| Compound | Symmetry | System | Functional | θ_D from the mean sound velocity [K] |
|---|---|---|---|---|
| B5N4P | I-4m2 | - | DFT (PBEsol) | 1589 |
| In2PSb | R3m | - | DFT (PBEsol) | 226.4 |
| LaLiSe2 | P-3m1 | - | DFT (PBEsol) | 209.5 |
| MgTaPtAu | P4mm | 1 + 1 superlattice | r2SCAN meta-GGA | 271.8 |
| La3Al3TlSn2 | Cm | - | SevenNet-0 (machine-learned potential) | 163.8 |
| AgCuZnSiSe4 | I-4 | - | HSE03+SOC | 248.0 |
| In5Sr | Cmmm | - | DFT (PBEsol) | 171.8 |
| TaCo2B4 | Immm | - | HSE06 hybrid DFT | 786.5 |